DFT results

intermetallic TiNbWAg (Pmmm) by MACE-MPA-0 (machine-learned potential) → volume of the conventional unit cell 66.93 Å³, number of formula units Z 1
Er2O2(CN2) (P-3m1) by optB86b-vdW → volume of the conventional unit cell (Z = 1) 94.22 Å³
tantalum palladium silicide Ta2PdSi2 (Immm) by HSE03 → volume of the conventional unit cell 149.9 Å³, number of atoms in the cell 10, volume per atom 14.99 Å³
Pb4SbS5 (R-3m) by r2SCAN+rVV10 → volume of the conventional unit cell (hexagonal axes, Z = 3) 769.5 Å³
RbCuHfS3 (Cmcm) by r2SCAN+rVV10 → volume of the conventional unit cell (Z = 4) 525.8 Å³
intermetallic W2TaMo3 (P4mm) by HSEsol → volume of the conventional unit cell 93.83 Å³, number of atoms in the cell 6
intermetallic Pd4Ag3Zn (R-3m) by DFT-PBEsol → volume of the conventional unit cell (hexagonal axes, Z = 3) 362.6 Å³, volume per atom 15.11 Å³
NiRh2Sb3Te3 (Pmn21) by DFT (r2SCAN) → volume of the conventional unit cell (Z = 2) 411.5 Å³, volume per atom 22.86 Å³
trigonal BaSi2 (P-3m1) by DFT-PBEsol → volume of the conventional unit cell (3 atoms) 73.32 Å³
Sr8Sb5I (I-4) by r2SCAN+rVV10 → volume of the conventional unit cell (28 atoms) 996.5 Å³, volume per atom 35.59 Å³
rubidium thallium ruthenium fluoride RbTlRuF6 (F-43m) by DFT (r2SCAN) → volume of the conventional unit cell 622.5 Å³, number of formula units Z 4
La3YSi4 (Amm2) by HISS+SOC → volume of the conventional unit cell (Z = 2) 394.5 Å³
CsNaCl2 (Cmcm) by DFT-PBEsol → volume of the conventional unit cell 479.0 Å³, number of formula units Z 4, volume per atom 29.93 Å³
Ge3SnO8 (C2/m) by rigid-ion Morse (force field) → volume of the conventional unit cell 240.0 Å³, number of formula units Z 2
Y2TeH4 (R-3m) by hybrid DFT (HSE06) → volume of the conventional unit cell (hexagonal axes) 287.3 Å³, number of formula units Z 3, volume per atom 13.68 Å³
intermetallic MnNiRh2Ga2 (Immm) by DFT (r2SCAN) → volume of the conventional unit cell (24 atoms) 317.3 Å³
LiCrMn3O8 (P-1) by PET-OMat-S (machine-learned potential) → volume of the conventional unit cell (Z = 1) 150.9 Å³
GeSb2Se2Te2 (Cm) by rVV10 → volume of the conventional unit cell 418.8 Å³, number of formula units Z 2, volume per atom 29.92 Å³
Ti3Co3SiGe2 (P-62m) by DFT-PBE → volume of the conventional unit cell (9 atoms) 121.3 Å³, volume per atom 13.48 Å³
calcium zinc nitride Ca2ZnN2 (I4/mmm) by vdW-DF-C09 → volume of the conventional unit cell 156.5 Å³, number of formula units Z 2
zircon-type scandium vanadate (I41/amd) by DFT (LDA) → volume of the conventional unit cell (Z = 4) 272.8 Å³
intermetallic Zr4AgCu (Cmmm) by r2SCAN+rVV10 → volume of the conventional unit cell 241.9 Å³, number of formula units Z 2, volume per atom 20.16 Å³
cesium lead iridium hydride CsPbIrH6 (P3m1) by PET-OMAD-S (machine-learned potential) → volume of the conventional unit cell (9 atoms) 138.4 Å³, volume per atom 15.38 Å³
intermetallic Co3PtNi2 (P3m1) by MACE-MPA-0 (machine-learned potential) → volume of the conventional unit cell 72.39 Å³, number of formula units Z 1
D024 TiPd3 (P63/mmc) by rVV10 → volume of the conventional unit cell (16 atoms) 247.2 Å³
MnFe2ReO6 (R3) by r2SCAN+U → volume of the conventional unit cell (hexagonal axes, 30 atoms) 323.4 Å³
titanium dioxide (Pnma) by Buckingham (force field) (remark: doubtful: it relaxed to a cell whose proportions differ from the given one's by over 8%) → volume of the conventional unit cell 205.3 Å³, number of formula units Z 4
intermetallic EuNi2Cu3Cd (Pnma) by PBE+U → volume of the conventional unit cell (Z = 4) 444.4 Å³, volume per atom 15.87 Å³
tin dioxide (Pnma) by DFT-PBEsol → volume of the conventional unit cell 140.5 Å³, number of formula units Z 4
cesium hexafluoroantimonate (R-3) by DFT (r2SCAN) → volume of the conventional unit cell (hexagonal axes, Z = 3) 434.2 Å³
PbTiO2Se (P4/mmm) by MACE-MPA-0+D3(BJ) (machine-learned potential) → volume of the conventional unit cell (5 atoms) 80.89 Å³
La2FeVO6 (P21/c) by r2SCAN+U → volume of the conventional unit cell 244.0 Å³, number of formula units Z 2